DFT results

Task: estimate the DFT (r2SCAN) result for BaMg2NiGa intermetallic (P4/mmm, No. 123).
Answer: volume-normalized absorption cross section of a small nanosphere in water (400–700 nm) 13 μm²/μm³ and volume-normalized absorption cross section of a small nanosphere in water (700–1350 nm) 5.5 μm²/μm³

Q: What does r2SCAN+rVV10 give for a Ca(111)/Mo2C(111) stack?
A: The interfacial work of separation is 2.33 J/m², the adhesion work (no more than twice the surface energy of the metal) is 1.12 J/m², the equilibrium contact angle is 0 deg and the interface spacing is 1.64 Å.

Task: estimate the DFT (r2SCAN) result for SrRh6SiAs3 (P-6m2).
Answer: mean atoms-in-molecules (AIM) basin volume for Sr 15.8 Å³, mean atoms-in-molecules (AIM) basin volume for Rh 16.1 Å³, mean atoms-in-molecules (AIM) basin volume for Si 9.7 Å³ and mean atoms-in-molecules (AIM) basin volume for As 16.1 Å³

Q: What does r2SCAN with HSE06 band edges give for the Zn_{P} defect in KZn4P3 (potassium zinc phosphide) (R-3m, No. 166) (Wyckoff position 3b at (0, 0, 0.5), most favourable chemical potential limit for the defect) (remark: further charges may be stable)?
A: The formation energy for E_F in the middle of the band gap is 0.68 eV.